Calculated properties

[DFT (r2SCAN)] WReB4 [P-6m2], interstitial H: binding energy of an extra hydrogen atom to the host lattice = -0.54 eV, volume occupied by a single inserted H atom = 2.3 Å^3, M_tot(host cell + one H atom) − M_tot(host cell) = 0.00 μ_B
[DFT (r2SCAN)] hexagonal SmMgPd [P-62m, No. 189], hydrogen interstitial (H_i) (remark: 4f moments left out): binding energy of an extra hydrogen atom to the host lattice = 0.35 eV, volume occupied by a single inserted H atom = 3.8 Å^3, M_tot(host cell + one H atom) − M_tot(host cell) = 0.00 μ_B
[DFT (r2SCAN)] tetragonal Ir3Ge5Si2 [I4/mmm, No. 139], hydrogen interstitial (H_i): binding energy of an extra hydrogen atom to the host lattice = -1.20 eV, volume occupied by a single inserted H atom = 6.7 Å^3, M_tot(host cell + one H atom) − M_tot(host cell) = 0.00 μ_B
[DFT (r2SCAN)] cubic CaPt3 [Pm-3m, No. 221], hydrogen interstitial (H_i): binding energy of an extra hydrogen atom to the host lattice = 0.19 eV, volume occupied by a single inserted H atom = 4.6 Å^3, M_tot(host cell + one H atom) − M_tot(host cell) = 0.00 μ_B
[DFT (r2SCAN)] Al3BO6 [Pnma], interstitial H: binding energy of an extra hydrogen atom to the host lattice = -3.83 eV, volume occupied by a single inserted H atom = 3.1 Å^3, M_tot(host cell + one H atom) − M_tot(host cell) = 1 μ_B
[DFT (r2SCAN)] TaWSi4 [Cmmm], interstitial H: binding energy of an extra hydrogen atom to the host lattice = -0.86 eV, volume occupied by a single inserted H atom = 2.5 Å^3, M_tot(host cell + one H atom) − M_tot(host cell) = 0.00 μ_B